crystal; symmetry; system; method; result
TbSeO3Cl; Pnma, #62; calculated at 300 K; DFT-r2SCAN; "median speed (heat carriers along the best direction) 2.3 km/s; median lifetime (heat carriers along the best direction) 6.2 ps"
AgYSrTe3; Pnma, #62; calculated at 300 K; r2SCAN+rVV10; "median speed (heat carriers along the worst direction) 1.4 km/s; median lifetime (heat carriers along the worst direction) 24 ps"
Li3Al(BO3)2; P-1; at 300 K; DFT-r2SCAN; "median speed (heat carriers along the worst direction) 2.2 km/s; median lifetime (heat carriers along the worst direction) 8.6 ps"
BaVN2; Cmce; at 300 K; DFT-r2SCAN; "median speed (heat carriers along the best direction) 2.2 km/s; median lifetime (heat carriers along the best direction) 5.1 ps"
Ga2SeS2; Imm2, #44; calculated at 300 K; DFT-r2SCAN; "median speed (heat carriers along the best direction) 2.0 km/s; median lifetime (heat carriers along the best direction) 17 ps"
SrPtB2O6; R-3, #148; calculated at 300 K; DFT-r2SCAN; "median speed (heat carriers along the best direction) 2.5 km/s; median lifetime (heat carriers along the best direction) 15 ps"
Cs2Al2O9As2; P-1, #2; calculated at 300 K; DFT-r2SCAN; "median speed (heat carriers) 1.9 km/s; median lifetime (heat carriers) 3.1 ps"
RbPdAlF6; Pnma; at 300 K; DFT-r2SCAN; "median speed (heat carriers along the best direction) 1.8 km/s; median lifetime (heat carriers along the best direction) 0.51 ps"
KYGeS4; P21; at 300 K; r2SCAN+rVV10; "median speed (heat carriers along the worst direction) 1.3 km/s; median lifetime (heat carriers along the worst direction) 8.2 ps"
α-SnSe; Pnma; at 300 K; r2SCAN+rVV10; "median speed (heat carriers along the best direction) 1.2 km/s; median lifetime (heat carriers along the best direction) 9.2 ps"
BaMn(PO4)F2; P21/c; at 300 K; r2SCAN+U; "median speed (heat carriers along the best direction) 1.6 km/s; median lifetime (heat carriers along the best direction) 2.3 ps"
CaHI; P4/nmm, #129; calculated at 600 K; r2SCAN+rVV10; "median speed (heat carriers along the best direction) 1.8 km/s; median lifetime (heat carriers along the best direction) 7.0 ps"
Ca5In2P6; Pbam; at 300 K; DFT-r2SCAN; "median speed (heat carriers along the worst direction) 2.3 km/s; median lifetime (heat carriers along the worst direction) 14 ps"
La2O4; C2/m, #12; calculated at 300 K; DFT-r2SCAN; median speed (heat carriers) 2.7 km/s
HfNaCsO3; Cmcm, #63; calculated at 600 K; DFT-r2SCAN; "median speed (heat carriers along the best direction) 2.2 km/s; median lifetime (heat carriers along the best direction) 3.6 ps"
TlV3O12Se2; P63, #173; calculated at 300 K; r2SCAN+rVV10; median speed (heat carriers along the worst direction) 0.88 km/s